Simulation summary

hafnium zirconium oxide (HfZr₂O₆) (P3̄m1, #164) | MACE-MPA-0 (machine-learned potential) | unit cell volume (9 atoms) 101.3 Å³
strontium scandium indium telluride (SrSc₇In₈Te₁₆) (C2/m, #12) | r²SCAN | unit cell volume 2003 Å³ | number of formula units Z 2
BiHgMg₂Na₇O₁₂Te (C2, #5) | r²SCAN | unit cell volume (Z = 2) 576.5 Å³
TaNbRe₂ intermetallic (C2/m, #12) | SevenNet-0 (machine-learned potential) | cell volume (8 atoms) 131.9 Å³
cobalt nickel silicide (CoNiSi₂) (Pmc2₁, #26) | PET-OMat-S (machine-learned potential) | volume of the unit cell (Z = 2) 95.34 Å³
GeBi2Sb2Se7 (P3m1) | rVV10 | cell volume V (Z = 1) 337.7 Å³ | volume per atom 28.14 Å³
silver cadmium indium selenide (AgCd₂InSe₄) (Fmm2, #42) | PET-OMat-S (machine-learned potential) | cell volume V (Z = 4) 942.5 Å³
Cs₂O₁₂TeW₃ (P6₃, #173) | rVV10 | cell volume 591.8 Å³ | number of atoms in the cell 36